Within PET-MAD-S 1.6+D3(BJ) (machine-learned potential), InAl3Sb2As2 (No. 8) is found to have a volume of the unit cell (16 atoms) of 430.8 Å³ and a volume per atom of 26.93 Å³.
Within PET-OMat-S (machine-learned potential), Ca2SnO4 (calcium orthostannate) (No. 139) is found to have a volume of the unit cell (14 atoms) of 198.7 Å³ and a volume per atom of 14.20 Å³.
Within non-SCC DFTB (tight binding), 14H-silicon carbide is found to have a unit cell volume (28 atoms) of 295.1 Å³.
MgHgPbSiP4 (No. 82) was studied in DFT-HSE06, where its unit-cell volume equals 377.2 Å³ and its number of atoms in the cell equals 16.
Within DFT-r2SCAN, Cu7FeSn4Se4S8 (No. 1) is found to have a unit cell volume (24 atoms) of 512.4 Å³ and a volume per atom of 21.35 Å³.
KLaHf2O6 (No. 25) was studied in DFT-PBEsol, where its unit cell volume (10 atoms) equals 136.4 Å³.
Ti2Fe2CoIrGa2 (No. 115) was studied in DFT-r2SCAN, where its cell volume V equals 100.9 Å³ and its number of formula units Z equals 1.
Within r²SCAN+rVV10, Ca3Tl3Se2SCl3 (No. 8) is found to have a conventional cell volume (24 atoms) of 687.8 Å³.
Within DFT-r2SCAN, Ba2Pt4In3Sn (P-4m2) is found to have a conventional cell volume (10 atoms) of 245.0 Å³.
Pd4Sn2BiSb (No. 22) was studied in DFT-r2SCAN, where its unit cell volume equals 680.0 Å³, its number of formula units Z equals 4 and its volume per atom equals 21.25 Å³.
Ag2NiSn (No. 216) was studied in DFT-PBEsol, where its conventional cell volume (Z = 4) equals 258.1 Å³ and its volume per atom equals 16.13 Å³.
CsLaO2 (No. 166) was studied in DFT-r2SCAN, where its cell volume V (hexagonal axes, Z = 3) equals 254.6 Å³.
LaGaTe3 (No. 156) was studied in vdW-DF2, where its unit cell volume equals 203.5 Å³, its number of formula units Z equals 1 and its volume per atom equals 40.70 Å³.
Within r²SCAN+rVV10, Y3CBi (No. 65) is found to have a cell volume V (20 atoms) of 480.8 Å³.
Within PBE+D3(BJ), NbMoSSe3 (P3m1) is found to have a volume of the conventional unit cell (6 atoms) of 118.2 Å³ and a volume per atom of 19.70 Å³.
Within DFT-r2SCAN, CsGeTlCl6 (No. 149) is found to have a conventional cell volume of 319.5 Å³ and a number of atoms in the cell of 9.
MgSn3As2Br2 (No. 166) was studied in r²SCAN+rVV10, where its cell volume V (hexagonal axes, Z = 3) equals 714.2 Å³.
CsKCa6Ge2As2 (No. 10) was studied in DFT-r2SCAN, where its volume of the conventional unit cell equals 815.5 Å³, its number of formula units Z equals 2 and its volume per atom equals 33.98 Å³.
GaO (gallium monoxide) (No. 194) was studied in DFT-HSE06, where its cell volume V equals 110.0 Å³, its number of atoms in the cell equals 8 and its volume per atom equals 13.75 Å³.
Within MACE-MPA-0 (machine-learned potential), BaSrHf2O6 (No. 123) is found to have a volume of the unit cell (10 atoms) of 145.2 Å³.
Within PET-OMat-S (machine-learned potential), GeTaCSn (No. 156) is found to have a volume of the unit cell (12 atoms) of 238.6 Å³ and a volume per atom of 19.88 Å³.
ZnIn3PTeSe3 (No. 1) was studied in PET-MAD-S 1.6 (machine-learned potential), where its unit cell volume (9 atoms) equals 255.8 Å³.
Within AM05, Ga2AlInO6 (Cm) is found to have a volume of the unit cell of 227.3 Å³ and a number of formula units Z of 2.
Within DFT-PBEsol, cubic cesium tin trichloride (No. 221) is found to have a volume of the unit cell (Z = 1) of 167.5 Å³.